According to PBEsol, TiSi2O6 (space group C222) (+0.75% biaxial strain in the (001) plane) (remark: doubtful) has a hole effective mass (harmonic mean over directions) of 2.184 m0.

According to GLLB-SC, diamond (carbon) (biaxial ε∥ = +1%, (001) plane) has a hole effective mass (harmonic mean over directions) of 0.333 m0. Experiment gives unstrained C (diamond, Fd-3m) a hole mass of 0.75 m_e (Hall effective mass).

At the LDA level, fluorite-type barium chloride (pressure: 6 GPa) shows a hole effective mass (harmonic mean over directions) of 0.924 m0.

According to PBEsol, HFeO2 (space group P-1) (at 2 GPa) has a hole effective mass (harmonic mean over directions) of 1.064 m0 and a maximum site-projected spin moment of 3.606 Bohr magnetons. In the lab, HFeO2 (α (goethite), Pnma) at ambient pressure shows an ordered moment of 4 μB (for Fe).

At the PBEsol level, In8HfSiO16 (space group P-1) (at 6 GPa) (remark: doubtful) shows a hole effective mass (harmonic mean over directions) of 3.937 m0.

At the r²SCAN level, tetragonal Pb2SnTiO6 (space group P4mm) shows a hole effective mass (harmonic mean over directions) of 0.700 m0.

At the LDA level, cubic cadmium sulfide (space group F-43m) (-2.25% (111) biaxial strain, out-of-plane dimension fixed) shows a hole effective mass (harmonic mean over directions) of 0.292 m0, a strain energy Es of 12.42 meV atom⁻¹ and a half-trace of the in-plane stress tensor (compression negative) of -3.857 GPa. In the lab, unstrained CdS (P63mc) shows a hole mass of 0.8 m_e (300 K).

At the MS2 level, O3-NaRhO2 (biaxial ε∥ = -4.5%, (0001) plane) (remark: doubtful) shows a hole effective mass (harmonic mean over directions) of 2.585 m0.

At the LDA (VWN) level, tetragonal rutile tin dioxide (+1.5% (001) biaxial strain, out-of-plane dimension fixed) shows a hole effective mass (harmonic mean over directions) of 1.425 m0.

According to PBEsol, trigonal MgZnSSe (space group P3m1) (pressure: 1.5 GPa) has a hole effective mass (harmonic mean over directions) of 0.395 m0.

According to PBEsol, rhombohedral Ga2Al3As4Sb (space group R3m) (remark: doubtful: the gap is so narrow that the bands may be inverted) has a hole effective mass (harmonic mean over directions) of 0.188 m0.

At the optB88-vdW level, CuAu-ordered AlGaAs2 (space group P-4m2) shows a hole effective mass (harmonic mean over directions) of 0.158 m0.

According to PBE, ZnTe (space group F-43m) (-1.5% biaxial strain in the (110) plane, other dimensions held) has a hole effective mass (harmonic mean over directions) of 0.201 m0. In experiments on unstrained ZnTe (zincblende, F-43m), the hole mass is 0.6 m_e.

At the PBEsol level, orthorhombic LaYAl2O6 (space group Imm2) (remark: doubtful) shows a hole effective mass (harmonic mean over directions) of 1.020 m0.

According to PBE, monoclinic In3Al2GaP3As3 (space group Cm) (uniaxially strained by -3% along [001], zero transverse strain) has a hole effective mass (harmonic mean over directions) of 0.212 m0, a strain energy Es of 8.450 meV atom⁻¹ and a uniaxial stress (+ tensile, − compressive) of -3.688 GPa.

At the PBEsol level, ZnSiN2 (space group R3m) (at 5 GPa) shows a hole effective mass (harmonic mean over directions) of 0.620 m0.

According to LDA, monoclinic Na3Sc2InS6 (space group C2/m) has a hole effective mass (harmonic mean over directions) of 0.492 m0.

At the GLLB-SC level, rock-salt SrS (space group Fm-3m) shows a hole effective mass (harmonic mean over directions) of 0.643 m0.

At the WC level, rhombohedral zinc germanium nitride (space group R-3m) shows a hole effective mass (harmonic mean over directions) of 0.623 m0.

According to r2SCAN+D3(BJ), a sheet of Bi3SbSeTe5 (space group Cm) (2 layers) has a hole effective mass (harmonic mean over directions) of 0.901 m0.

According to r²SCAN, Rh2O3(III)-type indium oxide (shear strain of +1.5% between the [100] and [001] directions) (remark: doubtful) has a hole effective mass (harmonic mean over directions) of 2.462 m0.

At the r²SCAN level, tetragonal Sr3HfTi2O9 (space group P4/mmm) (pressure: 7.5 GPa) (remark: doubtful) shows a hole effective mass (harmonic mean over directions) of 1.221 m0.

According to WC, trigonal Zr2N2S (space group P-3m1) (biaxial ε∥ = +1%, (0001) plane) has a hole effective mass (harmonic mean over directions) of 0.424 m0.

According to LDA, cubic NaLi2Bi (space group Fm-3m) has a hole effective mass (harmonic mean over directions) of 0.133 m0.